Calculated properties

compound & symmetry & system & functional & calculated bandgap energy [eV] \\
\hline
monoclinic Mg$_6$Cd$_2$Zn$_4$Te$_3$Se$_9$ & Pm & at the lattice parameters of Mg$_6$Cd$_2$Zn$_4$Te$_3$S$_9$ & PBE0 & 1.91 \\
KAsH2 & Pmmn & - & HSE06 hybrid DFT & 2.52 \\